Crystal; Symmetry; Theory; Result
Cu3S2Se; R3m; PET-OMat-S (machine-learned potential); "unit-cell volume (hexagonal axes) 334.4 Å³; number of atoms in the cell 18"
NaN3; R-3m; LDA; "unit-cell volume (hexagonal axes) 159.6 Å³; number of atoms in the cell 12; volume per atom 13.30 Å³"
ScOs3B4; Cmcm; r2SCAN; "unit-cell volume 341.4 Å³; number of atoms in the cell 32"
Zr7Tl2C6; R-3m; r2SCAN; "unit-cell volume (hexagonal axes) 687.6 Å³; number of atoms in the cell 45"
CaBeB2C; Pnma; r2SCAN; "unit-cell volume 199.8 Å³; number of atoms in the cell 20"
Cd5Hg3S8; P3m1; PET-MAD-S 1.6+D3(BJ) (machine-learned potential); "unit-cell volume 404.2 Å³; number of atoms in the cell 16"
YTaN2; R-3m; HSE12s+SOC; "unit-cell volume (hexagonal axes) 143.3 Å³; number of atoms in the cell 12; volume per atom 11.94 Å³"
TaP; I41md; r2SCAN; "unit-cell volume (8 atoms) 125.8 Å³; volume per atom 15.73 Å³"
Zr2Pd2CuAuIn2; P-4m2; r2SCAN; unit-cell volume (8 atoms) 142.9 Å³
Ga2NP; Cm; r2SCAN; "unit-cell volume 370.4 Å³; number of formula units Z 6"
rock salt ErSb; -; r2SCAN+rVV10; unit-cell volume (8 atoms) 227.7 Å³
RuNi3Cu3Al; R3m; PBEsol; "unit-cell volume (hexagonal axes) 275.6 Å³; number of formula units Z 3"
CsAgTe; P63/mmc; r2SCAN+rVV10; unit-cell volume (6 atoms) 219.7 Å³
Ag2TeSeS; Cm; r2SCAN; unit-cell volume (20 atoms) 508.0 Å³
LaRu2B2; I4/mmm; r2SCAN+SOC; unit-cell volume (Z = 2) 160.8 Å³
V2N; P-3m1; r2SCAN; "unit-cell volume (Z = 1) 31.26 Å³; volume per atom 10.42 Å³"
Ti2V2C3; C2/m; r2SCAN; "unit-cell volume 150.9 Å³; number of formula units Z 2; volume per atom 10.78 Å³"
Li2HgSnTe4; Pmn21; r2SCAN+rVV10; unit-cell volume (Z = 2) 521.6 Å³
RbKPb2I6; P4/mmm; MACE-MPA-0 (machine-learned potential); "unit-cell volume 521.0 Å³; number of formula units Z 1"
Mg2VO3; Immm; r2SCAN+U; "unit-cell volume (Z = 2) 114.8 Å³; volume per atom 9.570 Å³"
Cu2ZnSnS4; I-4; rVV10; unit-cell volume (16 atoms) 331.7 Å³
Ge2AsSe; R-3m; r2SCAN; "unit-cell volume (hexagonal axes, 12 atoms) 245.8 Å³; volume per atom 20.48 Å³"
TlPbTeBr; R3m; vdW-DF-cx; "unit-cell volume (hexagonal axes) 417.9 Å³; number of atoms in the cell 12"
cinnabar-type HgO; -; r2SCAN+D3(BJ); "unit-cell volume 97.30 Å³; number of atoms in the cell 6"
In2GaSb3; Imm2; PET-MAD-S 1.6 (machine-learned potential); "unit-cell volume 394.4 Å³; number of formula units Z 2; volume per atom 32.87 Å³"
CdZn3Be4Se8; Pm; r2SCAN; "unit-cell volume 327.5 Å³; number of atoms in the cell 16; volume per atom 20.47 Å³"
NaAlSi3O8; P-1; r2SCAN; unit-cell volume (26 atoms) 331.5 Å³
SnP3; R-3m; r2SCAN+rVV10; "unit-cell volume (hexagonal axes, 24 atoms) 500.4 Å³; volume per atom 20.85 Å³"
PbHfO3; R3m; HSE12s; "unit-cell volume (hexagonal axes) 210.8 Å³; number of atoms in the cell 15"
CoPd2InSb; P-6m2; PET-OMat-S (machine-learned potential); "unit-cell volume 89.17 Å³; number of atoms in the cell 5"
CsRbI2; R-3m; MACE-MPA-0 (machine-learned potential); "unit-cell volume (hexagonal axes) 662.8 Å³; number of formula units Z 3"
ScS2; P-1; r2SCAN; unit-cell volume (Z = 2) 121.3 Å³